Calculated properties

beryllium zinc selenide BeZnSe2 (space group R-3m); SG4; cell volume (hexagonal axes, 12 atoms): 194.6 Å³
gold (space group Fm-3m); PBEsol; cell volume: 67.91 Å³; number of atoms in the cell: 4
tantalum boride TaB3 (space group R-3m); PBEsol; cell volume (hexagonal axes): 212.1 Å³; number of atoms in the cell: 24
PtAsS (space group P213); LAK; cell volume (Z = 4): 227.1 Å³; volume per atom: 18.92 Å³
strontium tin selenide Sr2SnSe4 (space group P21/c); r²SCAN+rVV10; cell volume: 823.8 Å³; number of formula units Z: 4
strontium silver arsenide SrAgAs (space group Immm); r2SCAN; cell volume (12 atoms): 303.3 Å³
BaCrO4 (space group Pnma); PBE; cell volume: 384.7 Å³; number of formula units Z: 4; volume per atom: 16.03 Å³
SnSTe (space group C2/m); rVV10; cell volume (Z = 4): 351.6 Å³; volume per atom: 29.30 Å³